First-principles data

r2SCAN gives HfRhPtAl (#119) an energy above the hull (EAH) of 111 meV/atom, an E_coh of 6.35 eV/atom, a DOS at the Fermi level of 0.16 per eV per atom, a bare Sommerfeld coefficient of 1.52 mJ/(mol K²), a ρ of 13.28 g/cm3 and an E_form (SOC) of -1.081 eV/atom. r2SCAN gives VFeRuPt (Pmmm) an energy above the hull (EAH) of 46 meV/atom, an E_coh of 5.67 eV/atom, a DOS at the Fermi level of 0.68 per eV per atom, a bare Sommerfeld coefficient of 6.36 mJ/(mol K²), a ρ of 12.24 g/cm3 and an E_form (SOC) of -0.336 eV/atom. r2SCAN gives Fe2IrPd (P4/mmm) an energy above the hull (EAH) of 13 meV/atom, an E_coh of 5.30 eV/atom, a DOS at the Fermi level of 0.65 per eV per atom, a bare Sommerfeld coefficient of 6.08 mJ/(mol K²), a ρ of 12.56 g/cm3 and an E_form (SOC) of -0.160 eV/atom. r2SCAN gives Fe3NiRh12 (#123) an energy above the hull (EAH) of 27 meV/atom, an E_coh of 5.31 eV/atom, a DOS at the Fermi level of 0.92 per eV per atom, a bare Sommerfeld coefficient of 34.6 mJ/(mol K²) and a ρ of 11.33 g/cm3. r2SCAN predicts that Bi6GaO12 (#148) has an energy above the hull (EAH) of 141 meV/atom, an E_coh of 3.84 eV/atom, a DOS at the Fermi level of 0.56 per eV per atom, a bare Sommerfeld coefficient of 24.9 mJ/(mol K²), a ρ of 9.16 g/cm3 and an E_form (SOC) of -1.022 eV/atom. r2SCAN gives Hf6NiSn2 (#189) an energy above the hull (EAH) of 0.0 meV/atom, an E_coh of 5.90 eV/atom, a DOS at the Fermi level of 0.63 per eV per atom, a bare Sommerfeld coefficient of 13.41 mJ/(mol K²), a ρ of 12.23 g/cm3 and an E_form (SOC) of -0.416 eV/atom. r2SCAN gives YPd6Sn4 (P-6m2) an energy above the hull (EAH) of 45 meV/atom, an E_coh of 4.42 eV/atom, a DOS at the Fermi level of 0.55 per eV per atom, a bare Sommerfeld coefficient of 14.2 mJ/(mol K²), a ρ of 9.52 g/cm3 and an E_form (SOC) of -0.621 eV/atom. r2SCAN predicts that Rh2InSn2 (Pmmn) has an energy above the hull (EAH) of 44 meV/atom, an E_coh of 4.39 eV/atom, a DOS at the Fermi level of 0.42 per eV per atom, a bare Sommerfeld coefficient of 5.00 mJ/(mol K²), a ρ of 9.55 g/cm3 and an E_form (SOC) of -0.426 eV/atom. r2SCAN gives Sc3HfPd4 (#166) an energy above the hull (EAH) of 17 meV/atom, an E_coh of 5.19 eV/atom, a DOS at the Fermi level of 0.63 per eV per atom, a bare Sommerfeld coefficient of 11.92 mJ/(mol K²), a ρ of 8.50 g/cm3 and an E_form (SOC) of -0.834 eV/atom. r2SCAN gives YRh2Si2 (#139) an energy above the hull (EAH) of 0.0 meV/atom, an E_coh of 6.06 eV/atom, a DOS at the Fermi level of 0.45 per eV per atom, a bare Sommerfeld coefficient of 5.25 mJ/(mol K²) and a ρ of 7.17 g/cm3. r2SCAN gives Sr2Mg4InSn3 (P-4m2) an energy above the hull (EAH) of 23 meV/atom, an E_coh of 2.74 eV/atom, a DOS at the Fermi level of 0.22 per eV per atom, a bare Sommerfeld coefficient of 5.1 mJ/(mol K²), a ρ of 4.44 g/cm3 and an E_form (SOC) of -0.482 eV/atom. r2SCAN predicts that Ni3FeTe4 (P-43m) has an energy above the hull (EAH) of 66 meV/atom, an E_coh of 3.59 eV/atom, a DOS at the Fermi level of 0.63 per eV per atom, a bare Sommerfeld coefficient of 11.84 mJ/(mol K²), a ρ of 6.79 g/cm3 and an E_form (SOC) of -0.123 eV/atom.